We ran r²SCAN on MnRhPt<sub>14</sub> in Amm2 and found that its electronic density of states at the Fermi level N(E<sub>F</sub>) is 1.52 per eV per atom.
When C on N's site next to S on N's site in wurtzite AlN in P63mc is calculated with HSE, the magnetic moment (q = +2) is 0 μB, the magnetic moment (q = +1) is 1 μB and the magnetic moment (q = 0) is 0 μB.
We ran r²SCAN on CoIn<sub>4</sub> in I4/mmm and found that its mean atomic volume is 22.8 Å³/atom.
When K<sub>2</sub>CeAcO<sub>4</sub> in P2/m is calculated with r2SCAN+U shifted to the HSE06 gap, the direct-transition absorption onset at α = 1 × 10⁴ cm⁻¹ is 3.11 eV, the calculated absorption onset relative to the band gap is 0.33 eV, the direct-transition absorption onset at α = 10 × 10⁴ cm⁻¹ is 6.02 eV, the direct absorption coefficient at 589 nm is 0.00 per μm and the maximum theoretical PV efficiency for a 0.5-micrometer-thick absorber (direct absorption only) is 3.6 %.
When rhombohedral lanthanum aluminum oxide (+0.8% biaxial strain in the (10-10) plane) is calculated with GGA-PBEsol, the lowest optical phonon frequency at Γ (imaginary shown as negative) is 49.54 cm⁻¹, the mean phonon thermal conductivity κ<sub>ph</sub> at a temperature of 300 K is 8.194 W/(m K) and the mean phonon thermal conductivity κ<sub>ph</sub> at room temperature, excluding phonon-isotope scattering is 8.201 W/(m K). In the lab, unstrained LaAlO3 (R-3c) shows a thermal conductivity of 0.32 W/(cm K) (single crystal, substrate at superconducting YBCO bolometer operating temperature).
When CaScS<sub>2</sub> in P4/mmm (on the lattice of CaYS2) is calculated with r²SCAN, the (ρλ)_ab is 16.74 10⁻¹⁶ Ω m² and the ρ<sub>0λ</sub> along c is 18.57 10⁻¹⁶ Ω m².
We ran r2SCAN+rVV10 on 1L GaSe supported on Hf (10-10) (remark: the sheet didn't stay whole) and found that its unrelaxed W<sub>sep</sub> is 4.18 J/m2, its height of the monolayer above the substrate surface is 1.86 Å, its WF of the contact is 3.98 eV and its change in vacuum level upon adsorption of the 2D material is 0.968 eV.
We ran r2SCAN+rVV10 on InAlP<sub>2</sub> in P-42c and found that its bulk modulus B is 81 GPa.